DFT results

revTPSS gives CrW3C2N2 (P-6m2) a reflectance R at λ = 589 nm of 58.45 %, a refractive index at 589 nm of 3.561, an Im(ñ) at 589 nm of 3.672, a refractive index at 193 nm of 2.067 and an Im(ñ) at 193 nm of 2.394.